Dy-Mg-In compound DyMgIn [P-62m]; PBEsol, quasi-harmonic to first order, at constant pressure, with the electrons' part, if any; isobaric heat capacity C_p at 300 K (PBEsol): 73.5 J/(mol K)
lithium magnesium phosphide (Li4MgP2) [R3m]; PBEsol, quasi-harmonic to first order, at constant pressure, with the electrons' part, if any; isobaric heat capacity C_p at 300 K (PBEsol): 152.6 J/(mol K)
palladium copper nitride (PdCu3N) [Pm-3m]; PBEsol, quasi-harmonic to first order, at constant pressure; isobaric heat capacity C_p at 300 K (PBEsol): 110.5 J/(mol K)
CMo2Si3Ti3 [P6_3/mcm]; PBEsol, quasi-harmonic to first order, at constant pressure, with the electrons' part, if any; isobaric heat capacity C_p at 300 K (PBEsol): 191.7 J/(mol K)